[RPA+ on r2SCAN's orbitals] ordered zinc-blende SiGe, Heᵢ diffusion, q = 0: migration barrier (in all three dimensions) = 0.72 eV